Calculated properties

Task: estimate the DFT (r2SCAN) result for an isolated Au impurity in permingeatite (Cu3SbSe4) (remark: it replaces Sb).
Answer: solution energy referenced to the solute chemical potential at saturation 0.42 eV and misfit volume ΔV -12.1 Å³ per solute atom

Q: What does DFT (r2SCAN) give for an isolated Cu impurity in Y3NiIr2In3 (P-62m) (remark: it replaces Ir)?
A: The solution energy referenced to the solute chemical potential at saturation is -0.17 eV and the misfit volume ΔV is 0.8 Å³ per solute atom.

Q: What does DFT (r2SCAN) give for an isolated Al impurity in kotulskite (palladium monotelluride) (remark: it replaces Te)?
A: The solution energy referenced to the solute chemical potential at saturation is 0.70 eV and the misfit volume ΔV is -8.9 Å³ per solute atom.

Q: What does DFT (r2SCAN) give for a dilute O substitutional on C in Ti5Al2C3 MAX phase?
A: The solution energy referenced to the solute chemical potential at saturation is -0.28 eV and the misfit volume ΔV is -3.1 Å³ per solute atom.